DFT-r2SCAN run on Rb₂ThCl₂I₄ (space group C2/m, monoclinic), V_Cl⁰, pure-element reservoirs, 36-atom supercell finished: defect formation enthalpy ΔHf = 4.46 eV
r2SCAN with HSE06 band edges run on chalcopyrite AIS (space group I-42d, tetragonal), V_In (remark: further charges may be stable) finished: (+1/+2) level relative to the valence band maximum = 0.22 eV, (+1/+2) level's depth below the conduction band minimum = 1.25 eV, (0/+1) level relative to the valence band maximum = 0.43 eV, (0/+1) level's depth below the conduction band minimum = 1.04 eV, (-1/0) level relative to the valence band maximum = 0.75 eV, (-1/0) level's depth below the conduction band minimum = 0.72 eV
DFT-r2SCAN run on Co₂NiPdN (space group P4/mmm, tetragonal) finished: logarithmic derivative of the magnetic moment with respect to volume = 0.52, bulk modulus = 213 GPa
DFT-r2SCAN run on AgAlSeS (space group I2₁2₁2₁, orthorhombic) (remark: signs depend on the cell's orientation) finished: electronic contribution to the electro-optic coefficient r41 = 0.83 pm/V, electronic contribution to the electro-optic coefficient r63 = 0.80 pm/V, electronic contribution to the electro-optic coefficient r52 = 0.85 pm/V
DFT-r2SCAN run on SrTiTaIr₂ (space group I-4m2, tetragonal) finished: electronic density of states at the Fermi level N(EF) = 0.69 per eV per atom
DFT-PBEsol run on HfVF₆ (space group Fm-3m, cubic) finished: calculated energy band gap = 1.46 eV
r2SCAN+U run on AmV(PO4)2 (space group C2/m) finished: magnetization M = 0.00 Bohr magnetons per atom
r2SCAN+rVV10 run on Al₂Te₅ (space group C2/m, monoclinic) finished: vibrational contribution to the free energy at 50 K = 25 meV per atom, vibrational contribution to the free energy at 100 K = 19 meV per atom, vibrational contribution to the free energy at 200 K = -8 meV per atom, vibrational contribution to the free energy at 298 K = -45 meV per atom, vibrational contribution to the free energy at 600 K = -202 meV per atom, vibrational contribution to the free energy at 1000 K = -471 meV per atom